Computed values

Within vdW-DF3-opt1, Na2CdGeSe4 (space group I-42m) is found to have a unit-cell volume of 377.6 Å³ and a number of atoms in the cell of 16.

Within r²SCAN, Bi₂(SeO₃)₂(SeO₄) (space group C2/c, No. 15) is found to have a unit-cell volume of 902.4 Å³ and a number of atoms in the cell of 60.

Within rVV10, TiSn3S2Se6 (space group Cm) is found to have a cell volume of 606.3 Å³, a number of atoms in the cell of 24 and a volume per atom of 25.26 Å³.

Within GGA-PBEsol, ordered BaCoSi₀.₂₅Ge₀.₇₅ (space group I4mm, No. 107) is found to have a cell volume (24 atoms) of 613.8 Å³ and a volume per atom of 25.58 Å³.

BiPd₂SbS₂ (space group P2₁, No. 4) was studied in r²SCAN+rVV10, where its unit cell volume (Z = 2) equals 246.0 Å³ and its volume per atom equals 20.50 Å³.

titanium gold indium carbide (Ti₄AuInC₂) (space group P6̄m2, No. 187) was studied in r²SCAN, where its unit-cell volume equals 115.4 Å³ and its number of atoms in the cell equals 8.

Within N12, AgGaSe2 (space group P-4m2) is found to have a unit-cell volume (Z = 1) of 98.23 Å³.

Within SevenNet-0+D3(BJ) (machine-learned potential), actinium scandium tungsten oxide (AcScWO₆) (space group P312, No. 149) is found to have a cell volume V of 132.1 Å³ and a number of atoms in the cell of 9.

Within LDA, CdSb (space group Pbca) is found to have a unit-cell volume (Z = 8) of 438.6 Å³ and a volume per atom of 27.41 Å³.

Ti₂CuAl₃ intermetallic (space group R3̄m, No. 166) was studied in GGA-PBEsol, where its volume of the conventional unit cell (hexagonal axes) equals 267.8 Å³ and its number of atoms in the cell equals 18.

Within rSCAN, antifluorite rubidium telluride is found to have a cell volume of 627.3 Å³, a number of atoms in the cell of 12 and a volume per atom of 52.27 Å³.

MgAuZn₂ intermetallic (space group I4/mmm, No. 139) was studied in GGA-PBEsol, where its volume of the conventional unit cell equals 123.8 Å³ and its number of atoms in the cell equals 8.

Within LDA, Sn₂Sb₂Te₅ (space group Cm, No. 8) is found to have a cell volume V (18 atoms) of 575.4 Å³ and a volume per atom of 31.97 Å³.

LaRu₂SiC (space group Cmcm, No. 63) was studied in r²SCAN, where its unit cell volume (Z = 4) equals 321.2 Å³ and its volume per atom equals 16.06 Å³.

calcium platinum sulfide (CaPtS₃) (space group P6₃/mmc, No. 194) was studied in GGA-PBEsol, where its conventional cell volume equals 211.9 Å³ and its number of formula units Z equals 2.

U₂NiZnSn₂ intermetallic (space group P6̄m2, No. 187) was studied in PET-OMat-S (machine-learned potential), where its unit-cell volume equals 121.7 Å³ and its number of atoms in the cell equals 6.

Within rev-vdW-DF2, ordered Sc₂Se₁.₅Te₁.₅ (space group P2/m, No. 10) is found to have a conventional cell volume of 271.7 Å³, a number of atoms in the cell of 10 and a volume per atom of 27.17 Å³.

potassium calcium bismuth iodide (KCaBiI₆) (space group P312, No. 149) was studied in GGA-PBEsol, where its cell volume (Z = 1) equals 405.3 Å³ and its volume per atom equals 45.04 Å³.

Within PET-OMat-S (machine-learned potential), MoSi₂C₃ (space group P3m1, No. 156) is found to have a cell volume V of 134.9 Å³, a number of formula units Z of 2 and a volume per atom of 11.24 Å³.

cadmium vanadium oxide (CdV₂O₄) (space group I4₁/a, No. 88) was studied in r²SCAN+U, where its unit cell volume equals 330.4 Å³ and its number of formula units Z equals 4.

Nb₆PtGa intermetallic (space group Pm3̄, No. 200) was studied in OFR2, where its conventional cell volume equals 135.5 Å³ and its number of formula units Z equals 1.

Ba₄Ga₆O₁₂S (space group I4̄3m, No. 217) was studied in r²SCAN, where its cell volume V (Z = 2) equals 920.9 Å³ and its volume per atom equals 20.02 Å³.

Within GGA-PBE, NaSrLaTeO₆ (space group F4̄3m, No. 216) is found to have a volume of the unit cell (40 atoms) of 543.4 Å³ and a volume per atom of 13.59 Å³.

Within PET-OMat-S (machine-learned potential), Nb3W2 (space group C2/m) is found to have a unit cell volume (Z = 4) of 346.4 Å³ and a volume per atom of 17.32 Å³.